- Ni4Rh in I4/m: DFT-PBEsol net magnetic moment 3.44 μB/formula unit
- sulvanite-type VCu$_3$Se$_4$: DFT-PBE total spin moment per formula unit 0.00 μB
- MnCO₃·H₂O in #14: r2SCAN+U+rVV10 magnetic moment 0.00 μB per formula unit
- Zr$_2$ScN$_3$ in Immm: DFT-r2SCAN net magnetic moment 0.00 μB per formula unit
- TaLu$_3$O$_7$ in C222$_1$: DFT-r2SCAN net magnetic moment 0.00 μB per formula unit
- NbMnRuIr in F-43m: TM total magnetic moment 4.78 μB/formula unit
- IrSc$_3$O$_7$ in Pm: DFT-r2SCAN net moment 0.00 μB/formula unit
- Mg$_3$Rb$_3$H$_2$Br$_7$ in Cmcm: r2SCAN+rVV10 net magnetic moment 0.00 μB/formula unit
- Al$_4$PtPd in P4/mmm: DFT-r2SCAN net moment 0.00 μB/formula unit
- K3ZnP2H in Cm: DFT-r2SCAN total magnetic moment 0.00 μB per formula unit
- Rh2NiSn in Fm-3m: DFT-PBEsol net moment per formula unit 0.98 μB
- CsIBr$_2$ in Cmcm: r2SCAN+rVV10 magnetic moment per formula unit 0.00 μB
- Bi$_2$Mg$_2$Na$_4$Sb$_3$ in P4/nmm: DFT-r2SCAN net magnetic moment 0.00 μB/formula unit
- CaYTi2O6 in Imm2: DFT-r2SCAN total spin moment 0.99 μB/formula unit
- NaNO$_3$ in Cc: DFT-PBEsol total spin moment 0.00 μB/formula unit
- SnGa$_2$BeP$_4$ in P-42m: DFT-r2SCAN magnetic moment 0.00 μB/formula unit